First-principles data

Q: What does DFT (PBEsol) give for La4Au3Li (Pmm2, no. 25)?
A: The unit cell volume (8 atoms) is 213.9 Å³.

Q: What does PET-OMat-S (machine-learned potential) give for DyCo2Si2 (I4/mmm, no. 139)?
A: The cell volume V (10 atoms) is 146.3 Å³.

Q: What does DFT (PBEsol) give for Rb2BaThTe4 (P2/m, no. 10)?
A: The unit-cell volume is 330.8 Å³, the number of atoms in the cell is 8 and the volume per atom is 41.36 Å³.

Task: estimate the DFT (r2SCAN) result for Ta2PdC (P-3m1).
Answer: volume of the unit cell 114.2 Å³ and number of atoms in the cell 8

Q: What does DFT (LDA) give for In6Ga2Se5S3 (Pm)?
A: The unit cell volume is 422.0 Å³, the number of formula units Z is 1 and the volume per atom is 26.38 Å³.

Task: estimate the PET-OMat-S (machine-learned potential) result for SrNi2Ga2 (Fddd, no. 70).
Answer: cell volume 759.1 Å³ and number of formula units Z 8

Task: estimate the DFT (r2SCAN) result for Zr2Fe (I4/mcm, no. 140).
Answer: conventional cell volume 222.8 Å³ and number of atoms in the cell 12

Task: estimate the DFT (PBEsol) result for ThCd3 (P6_3/mmc, no. 194).
Answer: cell volume V (Z = 2) 191.5 Å³ and volume per atom 23.94 Å³

Task: estimate the DFT (PBEsol) result for RbYIn2I6 (R3, no. 146).
Answer: unit cell volume (hexagonal axes) 1365 Å³, number of atoms in the cell 30 and volume per atom 45.51 Å³

Q: What does DFT (r2SCAN) give for YPt2Al2 (P4/nmm, no. 129)?
A: The cell volume V is 182.1 Å³, the number of atoms in the cell is 10 and the volume per atom is 18.21 Å³.

Task: estimate the r2SCAN+rVV10 result for CaCdGa (Pnma, no. 62).
Answer: unit cell volume (Z = 4) 276.5 Å³

Q: What does DFT (PBEsol) give for TiTa2Ge6 (C222)?
A: The unit-cell volume (18 atoms) is 282.0 Å³.

Q: What does DFT (r2SCAN) give for Cs2TcI6 (Fm-3m, no. 225)?
A: The unit cell volume is 1574 Å³ and the number of formula units Z is 4.

Q: What does DFT (LDA) give for CsPbSnCl5 (Fmmm)?
A: The volume of the unit cell (Z = 8) is 1759 Å³.

Task: estimate the DFT (r2SCAN) result for HoCuAs2 (P4/nmm, no. 129).
Answer: volume of the unit cell 147.0 Å³, number of formula units Z 2 and volume per atom 18.38 Å³

Q: What does DFT (r2SCAN) give for Mn2Co2GeSi (P4mm, no. 99)?
A: The cell volume V is 79.32 Å³ and the number of formula units Z is 1.

Q: What does PBE+D3(BJ) give for 4H-cadmium iodide?
A: The volume of the unit cell (6 atoms) is 212.4 Å³ and the volume per atom is 35.40 Å³.

Task: estimate the PBE+D4 result for cubic rubidium sulfide.
Answer: volume of the conventional unit cell (Z = 4) 469.5 Å³ and volume per atom 39.12 Å³

Task: estimate the r2SCAN+rVV10 result for La2Co2S5 (Pnma).
Answer: volume of the unit cell 707.8 Å³ and number of formula units Z 4

Q: What does WC give for WCo (Pmma, no. 51)?
A: The unit cell volume (4 atoms) is 51.06 Å³.

Q: What does DFT (LDA) give for MgAu2Al (P4/mmm, no. 123)?
A: The volume of the unit cell is 64.83 Å³, the number of atoms in the cell is 4 and the volume per atom is 16.21 Å³.

Q: What does DFT (PBE) give for Ti2V2Si3Pd (Pm, no. 6)?
A: The volume of the conventional unit cell is 118.1 Å³, the number of atoms in the cell is 8 and the volume per atom is 14.77 Å³.

Task: estimate the MACE-MPA-0 (machine-learned potential) result for Mg2ZrTiO6 (I4/m, no. 87).
Answer: unit cell volume (20 atoms) 236.2 Å³

Q: What does DFT (PBEsol) give for Ti4NbN5 (Immm)?
A: The volume of the conventional unit cell is 191.2 Å³, the number of atoms in the cell is 20 and the volume per atom is 9.562 Å³.